We ran DFT-r2SCAN on Na2Hg(HF2)F4 (Pnnm) and found that its electron effective mass for density of states calculations is 9.4 m_e, its conduction band effective density of states N_c at 300 K is 7.3e+20 cm^-3, its energy offset of the next same-spin conduction band is 0.00 eV, its absolute energy difference between the majority- and minority-spin conduction band edges is 3.24 eV, its valence-band hole effective mass is 19 m_e and its m_dh* is 8.8 m_e. We ran DFT-r2SCAN on Hf2Zr3In3 (Immm) and found that its electron occupation of the 5d subshell per hafnium atom is 3.0, its mean energy of the filled hafnium 5d states measured from the Fermi level is -1.48 eV, its electron occupation of the 4d subshell per zirconium atom is 3.1, its mean energy of the filled zirconium 4d states measured from the Fermi level is -1.54 eV, its electron occupation of the 5s subshell per indium atom is 1.1 and its mean energy of the filled indium 5s states measured from the Fermi level is -6.12 eV.